Simulation summary

Compound, Symmetry, Case, Theory, Remark, Result
AgScCr2O7, C2, -, HSE06, -, largest magnitude of the magnetisation integrated over one Cr-centred atomic sphere 0.81 μ_B
Rb2 S2 Se1 Zr1, "Cmcm, No. 63", -, r2SCAN+rVV10 shifted to the HSE06 gap, -, calculated E_onset − Eg 0.10 eV; photon energy at which the direct absorption coefficient reaches 10 μm⁻¹ 2.92 eV; direct-transition absorption coefficient α(589 nm) 0.00 per μm; ideal PCE at 0.5 μm absorber thickness (direct transitions only) 12.7 %
Au1 Co2 Te4, "I41/amd, No. 141", "neutral O(i) center, supercell size: 28 atoms, reference: pure elements", r²SCAN, -, ΔEf -0.5 eV
As1 Ba3 H3 Mg3 Sb2, "R3, No. 146", -, HISS, without LO-TO splitting, highest-frequency Γ mode without LO–TO splitting 1052 cm-1
Ga2ZrO5, C2/m, -, r²SCAN, -, ΔHf -2.6 eV atom⁻¹
Cu3 Si1 Zn2, "P63/mmc, No. 194", -, r²SCAN, -, unscreened intraband plasma energy 6.02 eV; lowest principal unscreened plasma frequency 5.57 eV; energy of the lowest plasmon mode 16.26 eV; LSPR quality factor −ε′/ε″ (λ = 633 nm) 0.13; percentage of solar radiation absorbed by an opaque slab 34 %; T_lum (film thickness 10 nm) 12 %
Y2RhIr3P4, P-4m2, -, r²SCAN, -, average volume per atom 16 Å3/atom
C3 Cr1 La2 W1, "Cm, No. 8", -, r²SCAN, -, average volume per atom 16 Å3/atom
LaCN2Cl, P21/m, -1.2% biaxial strain in the (001) plane, vdW-DF, -, me* 2.65 m0
YAuAgIn, F-43m, -, optB86b-vdW, -, average volume per atom 21 Å3/atom
calcium perrhenate, "P-3, No. 147", -, r²SCAN, -, low-frequency dielectric constant 6
Br1 I1 K1, "C2/m, No. 12", -, r2SCAN+rVV10, -, first-neighbor distance r(I–I) 2.78 angstrom; minimum I–Br interatomic distance 3.18 angstrom; minimum K–Br interatomic distance 3.24 angstrom